| Crystal | Symmetry | Theory | Result |
|---|---|---|---|
| Sr$_{2}$RhIr$_{3}$As$_{4}$ | P$\bar{4}$m2 | r2SCAN | local magnetic moment on Rh 0.22 Bohr magnetons |
| RbCuAuBr$_{6}$ | P1 | r²SCAN+U+rVV10 | local magnetic moment on Cu 0.46 Bohr magnetons |
| Cs$_{3}$PuCl$_{7}$ | Cm | r²SCAN+U | local magnetic moment on Pu 3.86 Bohr magnetons |
| V3NiRu4 | I4/mmm | r2SCAN | local magnetic moment on Ni 0.54 Bohr magnetons; local magnetic moment on Ru 0.13 Bohr magnetons |